1. sodium indium molybdenum fluoride NaIn₂MoF₈ (C2/m): r2SCAN+U formation energy from the elements -2.68 eV/atom
2. strontium indium gallium fluoride SrInGaF₆ (P312): r²SCAN V_zz(F) 8.56 ×10²¹ V/m², EFG asymmetry parameter η at the F site 0.24
3. copper iron aluminum oxide CuFeAlO₄ (P4₁22): r2SCAN+U μ_0M_s 0.67 T, P(E_F) 100 %
4. palladium gallium germanide Pd₈Ga₂Ge (C2/m): r²SCAN unscreened Drude plasma frequency ħω_p 4.05 eV, minimum principal-axis bare plasma energy ħω_p,min 3.70 eV, quasi-static Q_LSPR (−ε_1/ε_2) at 633 nm 0.28, solar absorptance of an opaque sample 39 %, visible transmittance T_vis at a film thickness of 10 nm 27 %, width of the hyperbolic frequency range 0.00 eV
5. BiTeO₄F (C2/m): r2SCAN shifted to the HSE06 gap refractive index (589 nm, 21° from c) 1.98, refractive index along the b axis at 589 nm 2.02, index of refraction at 37° to the a-axis for a wavelength of 589 nm 2.03
6. iron aluminum vanadium oxide Fe₂AlVO₆ (P1): r2SCAN+U bulk modulus B 194 GPa
7. barium vanadium fluoride BaVF₄ (Cmcm): r2SCAN+U m_e* along b 0.55 m_e, a-axis electron effective mass 0.55 m_e, electron m* (∥ c) 0.64 m_e
8. ordered AlAs₀.₄Sb₀.₆ (R3m): evGW@r2SCAN computed bandgap 1.44 eV
9. Ba₇Al(BO₃)₆ (R3̄): r²SCAN 1D u_rms(Ba) at 298 K 0.103 Å, 1D u_rms(Al) at 298 K 0.082 Å, 1D u_rms(B) at 298 K 0.090 Å, 1D u_rms(O) at 298 K 0.108 Å
10. Ag2PdSnF8 (P-1): r2SCAN shifted to the HSE06 gap refractive index n at 43° from [010] (λ = 589 nm) 1.61, refractive index (589 nm, 23° from c) 1.67, index of refraction at 48° to the a-axis for a wavelength of 589 nm 1.90
11. Sn₃As₂P (I4/mmm): r²SCAN interband imaginary permittivity ε″ at 3 eV 17, interband imaginary permittivity ε″ at 5 eV 2.6
12. potassium indium chloride KInCl₂ (P4/mmm): r2SCAN+rVV10 m_e* 0.35 m_e